Simulation summary

GGA-PBEsol run on BaMg2InGa (I4mm), point defect Vac_{Mg}⁰, 25-atom supercell, referenced to the pure elements finished: formation energy = 1.57 eV
MACE-MPA-0 (machine-learned potential) run on AuAgBiSe3 (P21/m), point defect Au_{Bi}⁰, 24-atom supercell, referenced to the pure elements finished: formation energy = 1.36 eV
mBEEF run on Ni4Cu3Al (Pmm2), point defect Vac_{Cu}⁰ (site 3 of 3), 32-atom supercell, referenced to the pure elements (remark: doubtful: it includes the strain energy of another functional's geometry) finished: formation energy = 1.35 eV
r²SCAN+rVV10 run on C2H10Ce2F10N2 (C2/c), point defect Vac_{C}⁰, in the carbon-rich limit finished: formation energy = -0.11 eV
LDA run on Y2Sc3AlN6 (Pm), point defect Al_{Y}⁰ (site 2 of 2), 24-atom supercell, referenced to the pure elements (remark: doubtful: it includes the strain energy of another functional's geometry) finished: formation energy = 2.03 eV
GGA-PBEsol run on Ti4Al3 (Cmmm), point defect Vac_{Ti}⁰ (15-fold site), 28-site supercell, μ_Al at the Al-rich limit finished: formation energy = 2.95 eV
r²SCAN run on Ruddlesden-Popper Sr2TiO4 (I4/mmm), neutral Sr vacancy, Sr-rich finished: formation energy = 8.87 eV
r²SCAN run on YFe4P12 (Im-3), neutral P vacancy, P-rich finished: formation energy = 2.54 eV
HSE run on Mg3Zr (P4/mmm), neutral H interstitial, 32-atom cell, Zr-rich (remark: doubtful: it includes the strain energy of another functional's geometry) finished: formation energy = -0.80 eV
AM05 run on In4Ga4P3As5 (Pm), point defect As_{In}⁰ (site 4 of 4), 32-atom supercell, referenced to the pure elements (remark: doubtful: it includes the strain energy of another functional's geometry) finished: formation energy = 1.37 eV
rev-vdW-DF2 run on Ge2Bi3SbTe8 (P1), point defect Te_{Bi}⁰ (site 1 of 3), 28-atom supercell, referenced to the pure elements (remark: doubtful: it includes the strain energy of another functional's geometry) finished: formation energy = 1.21 eV
r²SCAN run on YIn3Te4 (R-3m), point defect Vac_{In}⁰ (site 2 of 2), 32-atom supercell, referenced to the pure elements finished: formation energy = 0.07 eV
r²SCAN+rVV10 run on Co2AgZn9 (P4/mmm), point defect Co_{Zn}⁰ (site 1 of 4), 48-atom supercell, referenced to the pure elements finished: formation energy = -0.08 eV
r²SCAN run on Y6Sb2As3Te (P-1), point defect Sb_{As}⁰ (site 1 of 2), 36-atom supercell, referenced to the pure elements finished: formation energy = 1.06 eV
r²SCAN+D3(BJ) run on In6GaPAs6 (R3m), point defect O_{i}⁰, 42-atom supercell, referenced to the pure elements (remark: doubtful: it includes the strain energy of another functional's geometry) finished: formation energy = -0.87 eV
GGA-PBEsol run on ScZr4N (P-1), point defect Vac_{N}⁰, 36-atom supercell, referenced to the pure elements finished: formation energy = 3.95 eV
r²SCAN run on Ti12O23(O2) (Cm), point defect Vac_{Ti}⁰, in the titanium-rich limit finished: formation energy = 12.77 eV
r²SCAN run on Pd14AuBi (P4/mmm), neutral Au-on-Pd antisite (site 4 of 5), 32-atom cell, from the pure elements finished: formation energy = -0.27 eV
GGA-PBEsol run on ZrMnZn4 (F-43m), point defect Vac_{Mn}⁰, 24-atom supercell, referenced to the pure elements finished: formation energy = 1.76 eV
HSE run on SiSbSe3, neutral Sb vacancy in a sheet, 30-atom cell, from the pure elements (remark: doubtful: it includes the strain energy of another functional's geometry) finished: formation energy = 2.22 eV
GGA-PBEsol run on W3MoSi8 (Cmmm), point defect O_{i}⁰, 24-atom supercell, referenced to the pure elements finished: formation energy = 1.24 eV
r²SCAN run on Sn5Se4 (P21/c), point defect Vac_{Sn}⁰ (next to 3 Se and 3 Sn), 36-site supercell, μ_Sn at the Sn-rich limit (remark: doubtful: it includes the strain energy of another functional's geometry) finished: formation energy = 0.83 eV
r²SCAN run on hexagonal niobium disilicide, point defect Vac_{Nb}⁰, in the niobium-rich limit finished: formation energy = 4.07 eV
GGA-PBEsol run on Ga4Al2N5P (Cm), point defect Vac_{Ga}⁰ (site 1 of 4), 36-atom supercell, referenced to the pure elements finished: formation energy = 5.47 eV